Simulation summary

1. CsAgAu2Se2 (#2): SevenNet-l3i5 (machine-learned potential) conventional cell volume (Z = 1) 211.1 Å³
2. monoclinic InSe: PBE+D3 (remark: doubtful: it relaxed to a cell whose proportions differ from the given one's by over 8%) conventional cell volume 223.8 Å³, number of atoms in the cell 8